V7Pt (Im-3m) by r2SCAN meta-GGA → λep 0.516, electron mean free path at room temperature 6.077 nm